* HfTi2TaN4 (#10): DFT (r2SCAN) mean net atomic charge of Hf from Bader analysis 2.08 e, mean net atomic charge of Ti from Bader analysis 1.78 e, mean net atomic charge of Ta from Bader analysis 2.00 e, mean net atomic charge of N from Bader analysis -1.91 e
* In4Ga5Sn (#129): DFT (r2SCAN) mean net atomic charge of In from Bader analysis 0.11 e, mean net atomic charge of Ga from Bader analysis -0.12 e, mean net atomic charge of Sn from Bader analysis 0.18 e
* tungsten tetrachloride (#2): r²SCAN+U+rVV10 mean net atomic charge of W from Bader analysis 2.11 e, mean net atomic charge of Cl from Bader analysis -0.53 e
* finnemanite (Pb5As3O9Cl): DFT (r2SCAN) mean net atomic charge of Pb from Bader analysis 1.39 e, mean net atomic charge of As from Bader analysis 1.68 e, mean net atomic charge of O from Bader analysis -1.25 e, mean net atomic charge of Cl from Bader analysis -0.74 e